Q: What does r²SCAN give for bcc Hf?
A: The conventional cell volume is 44.32 Å³, the number of atoms in the cell is 2 and the volume per atom is 22.16 Å³.

Task: estimate the HSE06+D3 result for GeAsH (No. 156).
Answer: conventional cell volume 57.00 Å³ and number of atoms in the cell 3

Task: estimate the MACE-MPA-0 (machine-learned potential) result for LaAlSc2O6 (No. 164).
Answer: conventional cell volume 132.7 Å³ and number of formula units Z 1

Q: What does PBEsol give for GeSc2SeS3 (No. 44)?
A: The conventional cell volume (14 atoms) is 288.2 Å³ and the volume per atom is 20.58 Å³.

Q: What does vdW-DF-C09 give for SrAu (No. 166)?
A: The conventional cell volume (hexagonal axes) is 400.7 Å³ and the number of atoms in the cell is 12.

Task: estimate the PET-OMAD-S (machine-learned potential) result for Sn3Zn3Se4Te2 (No. 156).
Answer: conventional cell volume 366.7 Å³ and number of atoms in the cell 12

Task: estimate the HSE06 result for K2PdHg2Cl8 (No. 12).
Answer: conventional cell volume 762.0 Å³ and number of formula units Z 2

Q: What does r2SCANh give for α-Mg2SiO4?
A: The conventional cell volume (Z = 4) is 287.0 Å³ and the volume per atom is 10.25 Å³.

Task: estimate the MEAM (force field) result for FePd (No. 221) (remark: not the ground state).
Answer: conventional cell volume 26.27 Å³ and number of formula units Z 1

Q: What does PBE give for β-tin Si (No. 141)?
A: The conventional cell volume (4 atoms) is 61.70 Å³ and the volume per atom is 15.43 Å³.

Q: What does r2SCAN+rVV10 give for Ba2SiTe4 (No. 11)?
A: The conventional cell volume is 519.1 Å³ and the number of formula units Z is 2.

Task: estimate the r2SCAN+SOC result for Ag3Al5 (No. 99).
Answer: conventional cell volume 130.2 Å³ and number of atoms in the cell 8

Q: What does HSEsol give for Pt (Fm-3m)?
A: The conventional cell volume (4 atoms) is 59.52 Å³.

Q: What does r²SCAN give for LiBe2BC2 (No. 139)?
A: The conventional cell volume is 100.2 Å³ and the number of atoms in the cell is 12.

Q: What does PBE give for CaSc2Sn2 (No. 99)?
A: The conventional cell volume (Z = 1) is 177.4 Å³.

Q: What does r²SCAN give for BaRhF5 (No. 15)?
A: The conventional cell volume is 507.4 Å³ and the number of atoms in the cell is 28.